Calculations on Co$_{6}$InLa$_{12}$ in Im-3, no. 204 with r2SCAN yield an energy above hull of 54 meV/atom, a cohesive energy of 4.18 eV/atom, a states at Fermi level of 0.83 per eV per atom, an unenhanced Sommerfeld coefficient of 37.0 mJ/(mol K²) and a density of 6.69 g/cm³.

Calculations on GaInMg$_{2}$Sc$_{2}$ in P-6m2, no. 187 with r2SCAN yield an energy above hull of 47 meV/atom, a cohesive energy of 3.17 eV/atom, a states at Fermi level of 0.62 per eV per atom, an unenhanced Sommerfeld coefficient of 8.76 mJ/(mol K²) and a density of 4.27 g/cm³.

Calculations on Ba3ZnP3 in Cmce with r2SCAN+rVV10 yield an energy above hull of 93 meV/atom, a cohesive energy of 3.77 eV/atom, a states at Fermi level of 0.79 per eV per atom, an unenhanced Sommerfeld coefficient of 13.02 mJ/(mol K²) and a density of 4.49 g/cm³.

With PET-OMAD-S (machine-learned potential), we obtain for Ga$_{2}$P$_{2}$Sr in P6$_{3}$/mmc, no. 194 an entropy at 298.15 K of 156.15 J/(mol K).

With r2SCAN, we obtain for B$_{2}$Li$_{2}$Rh$_{3}$ in Pbam, no. 55 an energy above hull of 0.0 meV/atom, a cohesive energy of 5.08 eV/atom, a states at Fermi level of 0.16 per eV per atom, an unenhanced Sommerfeld coefficient of 2.73 mJ/(mol K²) and a density of 7.43 g/cm³.

Calculations on Er$_{5}$S$_{7}$ in C2/m, no. 12 with r2SCAN yield an energy above hull of 6 meV/atom, a states at Fermi level of 0.11 per eV per atom, an unenhanced Sommerfeld coefficient of 3.1 mJ/(mol K²) and a density of 6.66 g/cm³. As measured, it has a density of 6.71 g/cm³ (x-ray).

Calculations on O$_{6}$Rh$_{2}$Sr in P-31m, no. 162 with PBEsol+DMFT yield an electronic heat capacity coefficient γ of 36.684 mJ/(mol K²).

Calculations on Au$_{3}$Ca$_{2}$Pd$_{3}$ in Pmmm, no. 47 with r2SCAN yield an energy above hull of 8 meV/atom, a cohesive energy of 3.99 eV/atom, a states at Fermi level of 0.16 per eV per atom, an unenhanced Sommerfeld coefficient of 3.04 mJ/(mol K²), a density of 11.46 g/cm³ and a formation energy with spin-orbit coupling of -0.647 eV/atom.

With r2SCAN, we obtain for SrCoCuGe2 in I-4m2 an energy above hull of 40 meV/atom, a cohesive energy of 3.99 eV/atom, a states at Fermi level of 0.47 per eV per atom, an unenhanced Sommerfeld coefficient of 5.55 mJ/(mol K²) and a density of 6.48 g/cm³.

Calculations on tau4-Al$_{3}$FeSi$_{2}$ in Pbcn, no. 60 with r2SCAN yield a volume at 300 K of 14.40 Å³/atom, a density at 300 K of 3.71 g/cm³, a static bulk modulus of 126 GPa, a bulk modulus at 0 K of 122 GPa, a bulk modulus at 300 K of 120 GPa and a heat capacity at constant pressure at 300 K of 132.0 J/(mol K).

Calculations on Pt$_{3}$Sn$_{2}$Sr in P6/mmm, no. 191 with r2SCAN yield an energy above hull of 125 meV/atom, a cohesive energy of 4.90 eV/atom, a states at Fermi level of 0.76 per eV per atom, an unenhanced Sommerfeld coefficient of 10.74 mJ/(mol K²), a density of 11.83 g/cm³ and a formation energy with spin-orbit coupling of -0.635 eV/atom.

Calculations on a-Se-Ge-Te (34 at.% Ge and 24 at.% Te, balance Se) with r2SCAN+rVV10 (remark: a learned potential made the glass) yield a vibrational entropy at 300 K of 5.08 k_B per atom and a zero-point energy of 25.6 meV/atom.

Calculations on Zr2WCr3 in R-3m with PBEsol+DMFT yield an electronic heat capacity coefficient γ of 9.732 mJ/(mol K²).

Calculations on Ag$_{2}$Li$_{2}$MoO$_{4}$ in C2/m, no. 12 (on the lattice of Na2Li2MoO4) with PBEsol+DMFT yield an electronic heat capacity coefficient γ of 47.367 mJ/(mol K²).

With PBEsol+DMFT, we obtain for delta-Al$_{3}$Ni$_{2}$ an electronic heat capacity coefficient γ of 3.355 mJ/(mol K²).

Calculations on Ba$_{2}$CuO$_{3}$ in Immm, no. 71 with PBEsol+DMFT yield an electronic heat capacity coefficient γ of 1.986 mJ/(mol K²).

Calculations on AgCrS$_{4}$Zr in Imma, no. 74 with r2SCAN yield an isochoric heat capacity (50 K) of 42.0 J/(mol K), an isochoric heat capacity (100 K) of 90.3 J/(mol K), an isochoric heat capacity (200 K) of 141.4 J/(mol K), an isochoric heat capacity (298 K) of 158.2 J/(mol K), an isochoric heat capacity (600 K) of 170.1 J/(mol K) and an isochoric heat capacity (1000 K) of 172.9 J/(mol K).

With PBEsol+DMFT, we obtain for CaRhSn in P4/nmm an electronic heat capacity coefficient γ of 5.241 mJ/(mol K²).

Calculations on Ca$_{2}$HfO$_{6}$V in P2$_{1}$/c, no. 14 with r2SCAN+U yield an isochoric heat capacity (50 K) of 25 J/(mol K), an isochoric heat capacity (100 K) of 80 J/(mol K), an isochoric heat capacity (200 K) of 159 J/(mol K), an isochoric heat capacity (298 K) of 197 J/(mol K), an isochoric heat capacity (600 K) of 233 J/(mol K) and an isochoric heat capacity (1000 K) of 243 J/(mol K).

With PBEsol+DMFT, we obtain for MgNRh in P4$_{2}$/mmc, no. 131 an electronic heat capacity coefficient γ of 2.886 mJ/(mol K²).

With r2SCAN, we obtain for As$_{4}$HfSc$_{2}$Ti in P2/m, no. 10 an energy above hull of 38 meV/atom, a cohesive energy of 5.15 eV/atom, a states at Fermi level of 0.35 per eV per atom, an unenhanced Sommerfeld coefficient of 6.48 mJ/(mol K²), a density of 6.55 g/cm³ and a formation energy with spin-orbit coupling of -1.325 eV/atom.

Calculations on Cu$_{2}$In$_{2}$STe$_{3}$ in C2, no. 5 with PBEsol yield a mean linear thermal expansion coefficient at 300 K of 7.080 10⁻⁶/K, a mean Grüneisen parameter at 300 K of 0.811, a heat capacity at constant pressure at 300 K of 192.00 J/(mol K) and an entropy at 298.15 K of 328.80 J/(mol K).

With PBEsol+DMFT, we obtain for BCFeHf in P4/nmm, no. 129 (remark: not the ground state) an electronic heat capacity coefficient γ of 12.364 mJ/(mol K²).

With r2SCAN, we obtain for GeHf$_{4}$Sb$_{7}$ in Pm, no. 6 an energy above hull of 6 meV/atom, a cohesive energy of 4.40 eV/atom, a states at Fermi level of 0.29 per eV per atom, an unenhanced Sommerfeld coefficient of 8.0 mJ/(mol K²), a density of 9.82 g/cm³ and a formation energy with spin-orbit coupling of -0.475 eV/atom.

Calculations on CoO$_{12}$P$_{3}$TiZn in R3c, no. 161 with r2SCAN+U yield an isochoric heat capacity (50 K) of 45 J/(mol K), an isochoric heat capacity (100 K) of 119 J/(mol K), an isochoric heat capacity (200 K) of 229 J/(mol K), an isochoric heat capacity (298 K) of 295 J/(mol K), an isochoric heat capacity (600 K) of 389 J/(mol K) and an isochoric heat capacity (1000 K) of 425 J/(mol K).

With r2SCAN+rVV10, we obtain for AuLaSb in P6$_{3}$/mmc, no. 194 an energy above hull of 4 meV/atom, a cohesive energy of 4.72 eV/atom, a states at Fermi level of 0.04 per eV per atom, an unenhanced Sommerfeld coefficient of 0.24 mJ/(mol K²), a density of 9.50 g/cm³ and a formation energy with spin-orbit coupling of -1.119 eV/atom.

Calculations on As$_{2}$F$_{16}$MgXe$_{2}$ in Pbam, no. 55 with r2SCAN+rVV10 yield a vibrational entropy (50 K) of 90 J/(mol K), a vibrational entropy (100 K) of 206 J/(mol K), a vibrational entropy (200 K) of 401 J/(mol K), a vibrational entropy (298 K) of 554 J/(mol K), a vibrational entropy (600 K) of 876 J/(mol K) and a vibrational entropy (1000 K) of 1132 J/(mol K).

With PET-OMAD-S (machine-learned potential), we obtain for CsCl-type RhMg in Pm-3m a mean linear thermal expansion coefficient at 300 K of 12.56 10⁻⁶/K, a mean Grüneisen parameter at 300 K of 1.777, a heat capacity at constant pressure at 300 K of 46.36 J/(mol K) and an entropy at 298.15 K of 58.60 J/(mol K).

With r2SCAN, we obtain for C$_{3}$Cs$_{3}$IO$_{9}$Pb$_{2}$ in C2/m, no. 12 an isochoric heat capacity (50 K) of 157 J/(mol K), an isochoric heat capacity (100 K) of 232 J/(mol K), an isochoric heat capacity (200 K) of 288 J/(mol K), an isochoric heat capacity (298 K) of 322 J/(mol K), an isochoric heat capacity (600 K) of 389 J/(mol K) and an isochoric heat capacity (1000 K) of 423 J/(mol K).

With r2SCAN, we obtain for AgO in P2$_{1}$/c, no. 14 a vibrational entropy (50 K) of 8.2 J/(mol K), a vibrational entropy (100 K) of 20.6 J/(mol K), a vibrational entropy (200 K) of 40.4 J/(mol K), a vibrational entropy (298 K) of 56.0 J/(mol K), a vibrational entropy (600 K) of 87.4 J/(mol K) and a vibrational entropy (1000 K) of 112.2 J/(mol K). In the lab, AgO (P21/c) shows a standard entropy of 117 J/(mol K) for Ag2O2 (single crystal, 298 K).

Calculations on CrLuO$_{4}$ in I4$_{1}$/amd, no. 141 with PBEsol+DMFT yield an electronic heat capacity coefficient γ of 39.054 mJ/(mol K²).

With r2SCAN, we obtain for LuTc$_{2}$ in P6$_{3}$/mmc, no. 194 an energy above hull of 0.0 meV/atom, a cohesive energy of 5.90 eV/atom, a states at Fermi level of 1.08 per eV per atom, an unenhanced Sommerfeld coefficient of 7.65 mJ/(mol K²) and a density of 11.65 g/cm³.